DFT results

Within r2SCAN, Y6NiGaGe in Immm is found to have a cell volume V of 929.5 Å³, a number of formula units Z of 4 and a volume per atom of 25.82 Å³.